DFT results

non-crystalline Al0.32La0.31Si0.25Zr0.12Ox | r²SCAN+rVV10 (remark: a learned potential made the glass; this method failed its lab check; its conductivities tend to be low) | Allen-Feldman thermal conductivity at 300 K: 0.767 W m⁻¹ K⁻¹ | thermal diffusivity at 300 K: 0.358 mm²/s
BaRu2C2 (barium ruthenium carbide) (I4/mmm, #139) | PET-OMat-S (machine-learned potential) | bulk modulus B: 106 GPa
osmium digermanide (OsGe2) (C2/m, #12) | HSEsol | calculated Eg (direct): 0.85 eV
KNaPo (Pnma) | r²SCAN+rVV10 | average Bader charge of K: 0.77 e | average Bader charge of Na: 0.80 e | average Bader charge of Po: -1.57 e
nalipoite (NaLi2PO4), at 300 K | r²SCAN | upper cut-off frequency enclosing 50% of the integrated spectral thermal conductivity κ(ω) for 100 nm grains: 94 1/cm | upper cut-off frequency enclosing 90% of the integrated spectral thermal conductivity κ(ω) for 100 nm grains: 268 1/cm
Ca3Ge2Si2 (C2/m) | r²SCAN | average Bader charge of Ca: 1.36 e | average Bader charge of Ge: -1.26 e | average Bader charge of Si: -0.78 e
CrSnF5 (chromium tin fluoride) (Immm, #71) | r²SCAN+U | mass density: 3.98 g/cm3
Sr6Ti3MoO14 (strontium titanium molybdenum oxide) (Pmm2, #25) | r²SCAN+U | EFG tensor eigenvalue Vzz for Mo: -6.56 ×10²¹ V/m² | ηQ(Mo): 0.40 | magnitude of CQ(Mo): 3.49 MHz | maximum molybdenum nuclear quadrupole resonance (NQR) frequency: 1.02 MHz
ordered Cd0.5Zn0.5S (Pna21, #33), Zn-site Al (Al_{Zn}), in the growth that favours it most | r²SCAN with HSE06 band edges | formation energy in the +1 charge state with the Fermi level at the valence band maximum: -1.96 eV | formation energy in the 0 charge state with the Fermi level at the valence band maximum: 0.70 eV
Sr2CaAu intermetallic (Pnma, #62) | r²SCAN | DOS at EF: 0.84 per eV per atom
PbBi2O4 (R-3m) | HSE06 | band gap Eg of an isolated single layer at the HSE06 level: 3.45 eV
Ba2NdCu3O6 (barium neodymium copper oxide) (P4/mmm, #123) | r²SCAN | formation energy per atom: -2.09 eV/atom
Fe4ZnGa3 (R-3m) | PET-OMat-S (machine-learned potential) | C11: 220.9 GPa | C12: 85.25 GPa | C13: 49.10 GPa | C33: 258.6 GPa | C44: 32.77 GPa
MgZrGa2 intermetallic (P4/mmm, #123), (211)-oriented surface | r²SCAN | surface formation energy: 1.32 J/m^2
ZrPtIn intermetallic (F-43m, #216) | r²SCAN | mass density: 10.10 g/cm3 | mean nearest-neighbour distance: 2.777 Å | lattice parameter a: 6.414 Å | avg. NN distance at the In site (4 neighbors): 2.777 Å
C16H12F3NO2 (P-1, #2) | r²SCAN+rVV10 | electron mass parallel to the a-axis: 6.8 m_0
TiRh intermetallic (Cmmm, #65) | r²SCAN | resistivity–mean free path product along the worst axis: 9.41 ×10⁻¹⁶ Ω m²
Sr3Ga3SbSi2O14 (P321, #150) | r²SCAN | elastic compliance sum S11 + S12 at 0 K: 5.72 1/TPa | compliance coefficient S13 (0 K): -2.16 1/TPa | compliance coefficient S33 (0 K): 6.49 1/TPa
Li3BiO3 (P-1) | r²SCAN shifted to the HSE06 gap | static refractive index n(0): 1.98 | electronic part of the relative permittivity (εel): 3.91 | index of refraction at 589 nm: 2.05 | Δn (long-wavelength limit): 0.050 | birefringence Δn at 589 nm: 0.055 | Abbe no.: 19
diamond-cubic germanium, substitutional Mg impurity (Mg_{Ge}) | r²SCAN with HSE06 band edges (remark: further charges may be stable) | number of singly occupied orbitals in the 0 charge state: 0.00 | number of singly occupied orbitals in the -1 charge state: 1 | number of singly occupied orbitals in the -2 charge state: 0.00
S-phase MgCuAl2 | r²SCAN | plasma frequency: 6.5 eV | Fermi-surface rms of the electron group velocity: 1.01 ×10⁶ m/s | N(EF) for both spins: 0.26 per eV per atom | electron-phonon coupling parameter λep: 0.26 | electron–phonon transport coupling constant λtr: 0.24 | phonon energy ħω where cumulative λtr(ω) reaches λtr/2: 29 meV
Y2ZrSe5 (yttrium zirconium selenide) (Cmcm, #63) | r²SCAN+rVV10 | average Bader charge of Y: 1.97 e | average Bader charge of Zr: 2.08 e | average Bader charge of Se: -1.20 e
In4Sb3As (I-42m) | HSEsol | formation energy per atom: -0.23 eV/atom
CsCmMo2O8 (Pccm, #49) | r²SCAN | electron mass parallel to the a-axis: 2.2 m_0 | electron mass parallel to the c-axis: 2.8 m_0 | electron effective mass along the b axis: 43 m_0